Zr2Ru5Si2Sb (P4/mbm) / r²SCAN / J_s 0.022 T / spin polarisation at the Fermi level -5 %
Ni9ScSn2 (P4/mmm, #123) / r²SCAN / N(E_F) including spin-orbit coupling 0.60 per eV per atom
GeS4Sc5Se (C2/m, #12) / GGA-PBEsol / electronic density of states near the Fermi level (within about 0.4 eV) 0.213 states/eV per atom
La2Ni3 (Cmcm, #63) / r²SCAN / La 5d contribution to N(E_F) in states per eV per La atom 0.71 / La 4f contribution to N(E_F) in states per eV per La atom 0.063 / Ni 3d contribution to N(E_F) in states per eV per Ni atom 0.59
HfSn2O6 (P-31m) / LDA+U / volume per atom 11.9 Å^3/atom
O9Se4 (R-3, #148) / vdW-DF3-opt1 / calculated band gap E_g 1.52 eV
ordered AgInTe1.5S0.5 (C2, #5), Sn_In defect / HSE06 / E(+/0) - E_VBM 0.97 eV / E_CBM - E(+/0) 0.09 eV
Mg7Sr6 (R-3m, #166) / r²SCAN / ω_p 3.28 eV / root mean square (RMS) electron velocity on the Fermi surface 4.11 ×10⁵ m/s / resistivity–mean free path product (ρλ) 20.3 ×10⁻¹⁶ Ω m² / minimum unscreened plasma frequency 3.13 eV / max. plasma freq. 3.36 eV / ρ × λ (best axis) 19.5 ×10⁻¹⁶ Ω m²